At the r²SCAN+rVV10 level, monoclinic O5Si2Sn [P21/c, #14] shows a unit cell volume (32 atoms) of 488.0 Å³. At the DFT-r2SCAN level, tetragonal CdCu4Mg [I-4m2, #119] shows a unit cell volume of 169.9 Å³, a number of formula units Z of 2 and a volume per atom of 14.16 Å³. At the DFT (LDA) level, rhombohedral GaN4ScY2 [R-3m, #166] shows a unit-cell volume (hexagonal axes, 24 atoms) of 287.6 Å³ and a volume per atom of 11.98 Å³. According to DFT-r2SCAN, Ru2TiAl [P4/mmm] has a conventional cell volume (Z = 1) of 55.20 Å³. At the DFT-PBEsol level, monoclinic Cd2MgTe4Zn [Cm, #8] shows a volume of the unit cell of 517.8 Å³ and a number of formula units Z of 2. According to DFT-PBEsol, monoclinic ordered Zn0.25Cd0.75Se [Cm, #8] has a cell volume V of 427.2 Å³ and a number of atoms in the cell of 16. At the DFT-PBEsol level, cubic NNp [Fm-3m, #225] shows a cell volume of 110.3 Å³ and a number of formula units Z of 4. According to r²SCAN+rVV10, monoclinic AlBiV3 [Pm, #6] has a unit cell volume (Z = 8) of 708.4 Å³. According to r²SCAN+rVV10, rhombohedral CaHf2S4 [R-3m, #166] has a unit cell volume (hexagonal axes) of 429.2 Å³ and a number of atoms in the cell of 21. At the HSE12 level, alpha-Ti [P63/mmc, #194] shows a cell volume of 34.25 Å³ and a number of atoms in the cell of 2. According to PET-OMAD-S (machine-learned potential), hexagonal Al6ScY2 [P6/mmm, #191] has a conventional cell volume (Z = 1) of 176.2 Å³. According to DFT-r2SCAN, monoclinic BaSb [C2/m, #12] has a cell volume of 322.6 Å³, a number of formula units Z of 4 and a volume per atom of 40.33 Å³. At the DFT-r2SCAN level, cubic MoTa2W [F-43m, #216] shows a unit cell volume of 268.2 Å³, a number of formula units Z of 4 and a volume per atom of 16.76 Å³. According to DFT-r2SCAN, tetragonal Al8Os4Sc [I4/mmm, #139] has a unit cell volume of 380.6 Å³, a number of formula units Z of 2 and a volume per atom of 14.64 Å³. According to DFT (LDA), monoclinic Bi2CaO2S2 [Cm, #8] has a volume of the conventional unit cell of 303.9 Å³, a number of formula units Z of 2 and a volume per atom of 21.71 Å³. At the DFT-r2SCAN level, sulvanite-type Cu3NbS4 shows a conventional cell volume (Z = 1) of 165.0 Å³ and a volume per atom of 20.63 Å³.